Simulation summary

crystal	symmetry	method	theoretical bandgap [eV]
LiCaBi	Pnma	DFT-HSE06	0.99